Calculated properties

## Pt₈Ni [I4/mmm, No. 139]
EAM (force field) results
conventional cell volume: 261.6 Å³
number of formula units Z: 2

## NbTi₃O₈ [P2/m, No. 10]
revPBE results
cell volume V: 134.1 Å³
number of atoms in the cell: 12

## TaNbS₅ [Pm, No. 6]
DFT (PBEsol) results
unit cell volume (Z = 1): 167.1 Å³

## Li₂O [P4₂/mnm, No. 136]
MACE-MPA-0+D3(BJ) (machine-learned potential) results
unit cell volume: 55.60 Å³
number of atoms in the cell: 6

## CoMn [Pm3̄m, No. 221]
MEAM (force field) results
conventional cell volume: 22.77 Å³
number of formula units Z: 1
volume per atom: 11.38 Å³

## Ba₂GaSn₃ [P3m1, No. 156]
r2SCAN meta-GGA results
unit cell volume (6 atoms): 204.1 Å³
volume per atom: 34.01 Å³

## SnPbSe₂ [P4/mmm, No. 123]
PET-OMAD-S (machine-learned potential) results
conventional cell volume (4 atoms): 109.7 Å³

## Ca₂In₂Se₅ [P3̄m1, No. 164]
PET-MAD-S 1.6+D3(BJ) (machine-learned potential) results
volume of the conventional unit cell: 254.9 Å³
number of atoms in the cell: 9

## BaZnHgGa₂ [Imm2, No. 44]
DFT-LDA results
unit cell volume (Z = 2): 216.6 Å³
volume per atom: 21.66 Å³

## TiTa₂NbC₄ [Cmmm, No. 65]
DFT (PBE) results
cell volume V: 175.1 Å³
number of formula units Z: 2
volume per atom: 10.94 Å³

## K₂MoF₆ [P3̄m1, No. 164]
DFT-LDA results
unit-cell volume (Z = 1): 121.4 Å³

## Cr₁₂FeRu₂ [I4/m, No. 87]
PET-OMat-S (machine-learned potential) results
volume of the conventional unit cell (Z = 2): 355.4 Å³